First-principles data

According to PBEsol+DMFT, tetragonal SrMo2Si2C (No. 123) has a γel of 8.880 mJ/(mol K²). At the r²SCAN, harmonic level, cubic HfNi5 (No. 216) shows a ratio of upper to lower edge energy of the lowest-energy phonon gap with the r2SCAN meta-GGA (taken as 1 if gapless) of 1.1, a zero-point vibrational energy (ZPVE) from the r2SCAN meta-GGA of 34.8 meV/atom and a phonon entropy at 298 K calculated with r2SCAN of 186.6 J/(mol K). According to PBEsol+DMFT, the (11-20) rhombohedral Co2Pt2Ni3 surface (No. 166) (3.9 Å film) has a γel of 239.26 mJ/(mol K²). At the DFT-r2SCAN level, orthorhombic Sc2Ge3 (No. 71) shows a convex hull distance ΔE_hull of 54 meV/atom, a cohesive energy of 4.60 eV atom⁻¹, a N(EF) of 0.45 per eV per atom, a γ_band of 5.30 mJ/(mol K²) and a crystallographic density Dx of 5.41 g/cc. According to DFT-r2SCAN, HfNbSnC (P-3m1) has a convex hull distance ΔE_hull of 3 meV/atom, a cohesive energy of 6.58 eV atom⁻¹, a N(EF) of 0.31 per eV per atom, a γ_band of 2.96 mJ/(mol K²), a crystallographic density Dx of 10.06 g/cc and a DFT+SOC formation energy of -0.663 eV atom⁻¹. At the a learned potential, quasi-harmonic to first order, at constant pressure, without any electrons' part, on a structure that the potential relaxed and DFT didn't level, rhombohedral LaSc3ZrSe8 (No. 166) shows a heat capacity at constant pressure at 300 K by a learned potential of 309 J/(mol K). At the DFT-r2SCAN level, FeWB metallic glass (atomic ratio Fe:W:B = 62:5:33) (remark: a learned potential made the glass) shows a vibrational contribution to the entropy at room temperature of 2.69 k_B per atom and an E_ZPE of 56.3 meV/atom. At the DFT-r2SCAN level, La3Cu4P4F2 (I4/mmm) shows a convex hull distance ΔE_hull of 5 meV/atom, a cohesive energy of 4.96 eV atom⁻¹, a N(EF) of 0.18 per eV per atom, a γ_band of 5.3 mJ/(mol K²) and a crystallographic density Dx of 6.36 g/cc. At the DFT-r2SCAN level, orthorhombic HoSnGe (No. 63) (remark: 4f levels left out) shows a convex hull distance ΔE_hull of 0.0 meV/atom, a N(EF) of 0.39 per eV per atom, a γ_band of 2.76 mJ/(mol K²), a crystallographic density Dx of 8.45 g/cc and a DFT+SOC formation energy of -0.668 eV atom⁻¹. At the DFT-r2SCAN level, orthorhombic CaNiIn (No. 62) shows a convex hull distance ΔE_hull of 58 meV/atom, a cohesive energy of 3.38 eV atom⁻¹, a N(EF) of 0.54 per eV per atom, a γ_band of 3.81 mJ/(mol K²) and a crystallographic density Dx of 5.58 g/cc. According to PBEsol+DMFT, cubic ZrPdAuIn (No. 216) has a γel of 3.536 mJ/(mol K²). At the r²SCAN+rVV10 level, melt-quenched amorphous As₂₉Ga₁₈S₅₃ (remark: a learned potential made the glass) shows a vibrational contribution to the entropy at room temperature of 3.93 k_B per atom and an E_ZPE of 37.8 meV/atom.